According to r²SCAN, YMn₂Si₂ [#139] has an isochoric heat capacity (50 K) of 15.0 J/(mol K), an isochoric heat capacity (100 K) of 53.0 J/(mol K), an isochoric heat capacity (200 K) of 95.0 J/(mol K), an isochoric heat capacity (298 K) of 109.5 J/(mol K), an isochoric heat capacity (600 K) of 120.5 J/(mol K) and an isochoric heat capacity (1000 K) of 123.0 J/(mol K).
At the r²SCAN+rVV10 level, SrBr₂ [#62] shows an isochoric heat capacity (50 K) of 39.9 J/(mol K), an isochoric heat capacity (100 K) of 62.1 J/(mol K), an isochoric heat capacity (200 K) of 71.4 J/(mol K), an isochoric heat capacity (298 K) of 73.2 J/(mol K), an isochoric heat capacity (600 K) of 74.4 J/(mol K) and an isochoric heat capacity (1000 K) of 74.7 J/(mol K). In the lab, SrBr2 (P4/n) shows a heat capacity of 75.3 J/(mol K) (298 K).
According to r²SCAN, PtIn [#12] has an isochoric heat capacity (50 K) of 24.8 J/(mol K), an isochoric heat capacity (100 K) of 40.0 J/(mol K), an isochoric heat capacity (200 K) of 47.0 J/(mol K), an isochoric heat capacity (298 K) of 48.6 J/(mol K), an isochoric heat capacity (600 K) of 49.6 J/(mol K) and an isochoric heat capacity (1000 K) of 49.8 J/(mol K).
According to r²SCAN+U, MgNi₄O₈ [#166] has an isochoric heat capacity (50 K) of 14 J/(mol K), an isochoric heat capacity (100 K) of 55 J/(mol K), an isochoric heat capacity (200 K) of 153 J/(mol K), an isochoric heat capacity (298 K) of 221 J/(mol K), an isochoric heat capacity (600 K) of 292 J/(mol K) and an isochoric heat capacity (1000 K) of 312 J/(mol K).
According to r²SCAN, Mn₂AlSi [#139] has an isochoric heat capacity (50 K) of 10.4 J/(mol K), an isochoric heat capacity (100 K) of 41.6 J/(mol K), an isochoric heat capacity (200 K) of 76.4 J/(mol K), an isochoric heat capacity (298 K) of 88.0 J/(mol K), an isochoric heat capacity (600 K) of 96.8 J/(mol K) and an isochoric heat capacity (1000 K) of 98.8 J/(mol K).
At the r²SCAN level, CsCl-type FeSi shows an isochoric heat capacity (50 K) of 2.0 J/(mol K), an isochoric heat capacity (100 K) of 13.4 J/(mol K), an isochoric heat capacity (200 K) of 33.2 J/(mol K), an isochoric heat capacity (298 K) of 41.0 J/(mol K), an isochoric heat capacity (600 K) of 47.4 J/(mol K) and an isochoric heat capacity (1000 K) of 49.0 J/(mol K). As measured, FeSi (P213) has a heat capacity of 49.8 J/(mol K) (298 K).
At the r²SCAN level, NaBaIrH₆ [#216] shows an isochoric heat capacity (50 K) of 40.5 J/(mol K), an isochoric heat capacity (100 K) of 65.7 J/(mol K), an isochoric heat capacity (200 K) of 90.9 J/(mol K), an isochoric heat capacity (298 K) of 113.4 J/(mol K), an isochoric heat capacity (600 K) of 162.9 J/(mol K) and an isochoric heat capacity (1000 K) of 193.5 J/(mol K).
According to r²SCAN+U, CoFeGe₂O₆ [#15] has an isochoric heat capacity (50 K) of 23 J/(mol K), an isochoric heat capacity (100 K) of 75 J/(mol K), an isochoric heat capacity (200 K) of 147 J/(mol K), an isochoric heat capacity (298 K) of 185 J/(mol K), an isochoric heat capacity (600 K) of 228 J/(mol K) and an isochoric heat capacity (1000 K) of 241 J/(mol K).
According to r²SCAN, SrMg₃(CO₃)₄ [#155] has an isochoric heat capacity (50 K) of 40 J/(mol K), an isochoric heat capacity (100 K) of 126 J/(mol K), an isochoric heat capacity (200 K) of 240 J/(mol K), an isochoric heat capacity (298 K) of 306 J/(mol K), an isochoric heat capacity (600 K) of 410 J/(mol K) and an isochoric heat capacity (1000 K) of 458 J/(mol K).
At the r²SCAN level, ZnAl₄O₇ [#15] shows an isochoric heat capacity (50 K) of 20 J/(mol K), an isochoric heat capacity (100 K) of 66 J/(mol K), an isochoric heat capacity (200 K) of 145 J/(mol K), an isochoric heat capacity (298 K) of 198 J/(mol K), an isochoric heat capacity (600 K) of 264 J/(mol K) and an isochoric heat capacity (1000 K) of 286 J/(mol K).
According to r²SCAN, CaAgSb [#62] has an isochoric heat capacity (50 K) of 35.7 J/(mol K), an isochoric heat capacity (100 K) of 59.1 J/(mol K), an isochoric heat capacity (200 K) of 70.2 J/(mol K), an isochoric heat capacity (298 K) of 72.6 J/(mol K), an isochoric heat capacity (600 K) of 74.4 J/(mol K) and an isochoric heat capacity (1000 K) of 74.7 J/(mol K).
According to r²SCAN, Heusler Co₂FeGe has an isochoric heat capacity (50 K) of 12.8 J/(mol K), an isochoric heat capacity (100 K) of 49.6 J/(mol K), an isochoric heat capacity (200 K) of 82.0 J/(mol K), an isochoric heat capacity (298 K) of 91.2 J/(mol K), an isochoric heat capacity (600 K) of 97.6 J/(mol K) and an isochoric heat capacity (1000 K) of 98.8 J/(mol K).
At the r²SCAN+U level, NiCrO(PO₄) [#15] shows an isochoric heat capacity (50 K) of 11.2 J/(mol K), an isochoric heat capacity (100 K) of 44.8 J/(mol K), an isochoric heat capacity (200 K) of 100.0 J/(mol K), an isochoric heat capacity (298 K) of 132.8 J/(mol K), an isochoric heat capacity (600 K) of 174.4 J/(mol K) and an isochoric heat capacity (1000 K) of 189.6 J/(mol K).
At the r²SCAN level, α-GaO(OH) [Pnma] shows an isochoric heat capacity (50 K) of 4.8 J/(mol K), an isochoric heat capacity (100 K) of 18.4 J/(mol K), an isochoric heat capacity (200 K) of 43.6 J/(mol K), an isochoric heat capacity (298 K) of 58.8 J/(mol K), an isochoric heat capacity (600 K) of 79.2 J/(mol K) and an isochoric heat capacity (1000 K) of 88.4 J/(mol K).
According to r²SCAN, KNaCdO₂ [#15] has an isochoric heat capacity (50 K) of 32.5 J/(mol K), an isochoric heat capacity (100 K) of 66.0 J/(mol K), an isochoric heat capacity (200 K) of 99.0 J/(mol K), an isochoric heat capacity (298 K) of 111.0 J/(mol K), an isochoric heat capacity (600 K) of 121.0 J/(mol K) and an isochoric heat capacity (1000 K) of 123.5 J/(mol K).
At the r²SCAN level, NaTlS₂ [#166] shows an isochoric heat capacity (50 K) of 34.0 J/(mol K), an isochoric heat capacity (100 K) of 67.2 J/(mol K), an isochoric heat capacity (200 K) of 89.2 J/(mol K), an isochoric heat capacity (298 K) of 94.8 J/(mol K), an isochoric heat capacity (600 K) of 98.4 J/(mol K) and an isochoric heat capacity (1000 K) of 99.2 J/(mol K).
At the r²SCAN+rVV10 level, Sn3IrS8 [C2/m] shows an isochoric heat capacity (50 K) of 60 J/(mol K), an isochoric heat capacity (100 K) of 145 J/(mol K), an isochoric heat capacity (200 K) of 239 J/(mol K), an isochoric heat capacity (298 K) of 269 J/(mol K), an isochoric heat capacity (600 K) of 292 J/(mol K) and an isochoric heat capacity (1000 K) of 296 J/(mol K).
According to r²SCAN, K2Zn(SeO3)2 [R-3m] has an isochoric heat capacity (50 K) of 59 J/(mol K), an isochoric heat capacity (100 K) of 128 J/(mol K), an isochoric heat capacity (200 K) of 190 J/(mol K), an isochoric heat capacity (298 K) of 221 J/(mol K), an isochoric heat capacity (600 K) of 256 J/(mol K) and an isochoric heat capacity (1000 K) of 267 J/(mol K).
According to r²SCAN, Gd3BiO7 [Cmcm] has an isochoric heat capacity (50 K) of 48 J/(mol K), an isochoric heat capacity (100 K) of 109 J/(mol K), an isochoric heat capacity (200 K) of 188 J/(mol K), an isochoric heat capacity (298 K) of 224 J/(mol K), an isochoric heat capacity (600 K) of 260 J/(mol K) and an isochoric heat capacity (1000 K) of 268 J/(mol K).
At the r²SCAN level, orthorhombic BaCO₃ [#62] shows an isochoric heat capacity (50 K) of 23.5 J/(mol K), an isochoric heat capacity (100 K) of 50.5 J/(mol K), an isochoric heat capacity (200 K) of 71.0 J/(mol K), an isochoric heat capacity (298 K) of 82.5 J/(mol K), an isochoric heat capacity (600 K) of 104.5 J/(mol K) and an isochoric heat capacity (1000 K) of 115.5 J/(mol K). Experimentally, it has a heat capacity of 85.4 J/(mol K) (witherite, 298 K).
According to r²SCAN, Li₈TaNb₇O₂₄ [#146] has an isochoric heat capacity (50 K) of 68 J/(mol K), an isochoric heat capacity (100 K) of 264 J/(mol K), an isochoric heat capacity (200 K) of 588 J/(mol K), an isochoric heat capacity (298 K) of 752 J/(mol K), an isochoric heat capacity (600 K) of 920 J/(mol K) and an isochoric heat capacity (1000 K) of 968 J/(mol K).
At the r²SCAN level, Sc2GeSe [R-3m] shows an isochoric heat capacity (50 K) of 21.6 J/(mol K), an isochoric heat capacity (100 K) of 60.0 J/(mol K), an isochoric heat capacity (200 K) of 86.8 J/(mol K), an isochoric heat capacity (298 K) of 93.6 J/(mol K), an isochoric heat capacity (600 K) of 98.0 J/(mol K) and an isochoric heat capacity (1000 K) of 99.2 J/(mol K).
At the r²SCAN+rVV10 level, Cu₂HgSnTe₂Se₂ [#5] shows an isochoric heat capacity (50 K) of 91.2 J/(mol K), an isochoric heat capacity (100 K) of 152.0 J/(mol K), an isochoric heat capacity (200 K) of 184.8 J/(mol K), an isochoric heat capacity (298 K) of 192.8 J/(mol K), an isochoric heat capacity (600 K) of 197.6 J/(mol K) and an isochoric heat capacity (1000 K) of 199.2 J/(mol K).
According to r²SCAN, Cu₂Sc₂Ge₄O₁₃ [#11] has an isochoric heat capacity (50 K) of 57 J/(mol K), an isochoric heat capacity (100 K) of 158 J/(mol K), an isochoric heat capacity (200 K) of 300 J/(mol K), an isochoric heat capacity (298 K) of 380 J/(mol K), an isochoric heat capacity (600 K) of 475 J/(mol K) and an isochoric heat capacity (1000 K) of 504 J/(mol K).